SevenNet-0 (machine-learned potential) gives Ba2CoF6 [I4/mmm, No. 139] a unit cell volume of 284.6 Å³ and a number of atoms in the cell of 18.

r²SCAN predicts that Al3Te4 [Fd-3m, No. 227] has a conventional cell volume of 1574 Å³ and a number of formula units Z of 8.